Computed values

| Compound | Space group | Method | Result |
|---|---|---|---|
| Li$_{3}$MgSc$_{4}$Pt$_{4}$ | P$\bar{1}$ | r2SCAN | unit cell volume (12 atoms) 209.0 Å³ |
| NiPd$_{5}$Sn$_{8}$ | P1 | r2SCAN | unit cell volume 281.9 Å³; number of formula units Z 1 |
| MnFe$_{2}$Te$_{3}$ | P2$_{1}$/m | r2SCAN+rVV10 | unit cell volume (Z = 2) 296.9 Å³; volume per atom 24.74 Å³ |
| Ca$_{6}$Cu$_{16}$Al$_{7}$ | Fm$\bar{3}$m | r2SCAN | unit cell volume 1885 Å³; number of atoms in the cell 116 |
| clinopyroxene LiCrGe$_{2}$O$_{6}$ | P2$_{1}$/c | LAK | unit cell volume (Z = 4) 446.4 Å³; volume per atom 11.16 Å³ |
| Ge2PN3 | P21 | PBEsol | unit cell volume (Z = 2) 143.5 Å³; volume per atom 11.96 Å³ |
| Ti3MoRu2 | Cmmm | r2SCAN+SOC | unit cell volume 177.6 Å³; number of atoms in the cell 12 |
| TaNbB4 | P6/mmm | PBEsol | unit cell volume (6 atoms) 54.39 Å³; volume per atom 9.065 Å³ |
| Ag3Sb4Te8 | R-3m | r2SCAN+rVV10 | unit cell volume (hexagonal axes) 1306 Å³; number of atoms in the cell 45 |
| BaTeF$_{6}$ | P$\bar{1}$ | r2SCAN+rVV10 | unit cell volume 232.8 Å³; number of atoms in the cell 16 |
| Cu$_{3}$PS$_{4}$ | Pmn2$_{1}$ | LDA | unit cell volume (16 atoms) 261.9 Å³; volume per atom 16.37 Å³ |
| Na2Y(CO3)2(OH) | C2/c | r2SCAN | unit cell volume 1195 Å³; number of atoms in the cell 104 |
| In$_{3}$Al$_{2}$P$_{2}$As$_{3}$ | Imm2 | MACE-MPA-0 (machine-learned potential) | unit cell volume 515.4 Å³; number of atoms in the cell 20 |
| TiNb$_{2}$Ru$_{3}$ | P$\bar{3}$m1 | SevenNet-0 (machine-learned potential) | unit cell volume (6 atoms) 94.15 Å³; volume per atom 15.69 Å³ |
| NiAu$_{4}$Ag | P4/mmm | LDA | unit cell volume 93.41 Å³; number of formula units Z 1 |
| Cu$_{2}$CdGeS$_{2}$Se$_{2}$ | Fmm2 | r2SCAN | unit cell volume (Z = 4) 683.8 Å³; volume per atom 21.37 Å³ |
| Ti$_{3}$V$_{2}$Ge$_{3}$ | P6$_{3}$/mcm | r2SCAN | unit cell volume 242.2 Å³; number of formula units Z 2 |
| HgZnSSe | Pmm2 | PBEsol | unit cell volume 94.71 Å³; number of atoms in the cell 4 |
| Mg$_{4}$PoSe$_{3}$ | Pmn2$_{1}$ | r2SCAN+rVV10 | unit cell volume (16 atoms) 453.0 Å³ |
| Zn$_{4}$TeSe$_{3}$ | Pm$\bar{3}$m | PBEsol | unit cell volume 156.0 Å³; number of formula units Z 1; volume per atom 19.50 Å³ |
| HfTi$_{2}$PtS$_{8}$ | C2/m | PBEsol | unit cell volume (Z = 2) 466.4 Å³ |
| Pd3Au3Sn2 | R-3m | PBE | unit cell volume (hexagonal axes, 24 atoms) 435.2 Å³ |
| K$_{2}$Cd(CN)$_{4}$ | Fd$\bar{3}$m | HSEsol | unit cell volume 2103 Å³; number of atoms in the cell 88 |
| MgBr$_{2}$ | Pnma | r2SCAN+rVV10 | unit cell volume 313.4 Å³; number of formula units Z 4 |
| CuAlTe$_{2}$ | R$\bar{3}$m | SevenNet-l3i5 (machine-learned potential) | unit cell volume (hexagonal axes, Z = 3) 269.1 Å³ |
| RbSb$_{3}$O$_{4}$Cl$_{2}$ | Amm2 | r2SCAN | unit cell volume 394.8 Å³; number of formula units Z 2 |
| Zr$_{6}$FeTe$_{2}$ | P$\bar{6}$2m | PET-OMat-S (machine-learned potential) | unit cell volume 191.6 Å³; number of formula units Z 1; volume per atom 21.29 Å³ |
| BaPdAgZn | R3m | TPSS | unit cell volume (hexagonal axes, 12 atoms) 294.4 Å³ |
| B11 ZrAg | P4/nmm | optB88-vdW | unit cell volume (Z = 2) 80.70 Å³ |
| Ti$_{2}$Nb | Cmcm | r2SCAN | unit cell volume 210.9 Å³; number of formula units Z 4 |
| MoF$_{3}$ | R$\bar{3}$c | r2SCAN+U | unit cell volume (hexagonal axes, Z = 6) 340.3 Å³; volume per atom 14.18 Å³ |
| CrAlH6 | R-3 | HSE06 | unit cell volume (hexagonal axes, Z = 3) 203.5 Å³ |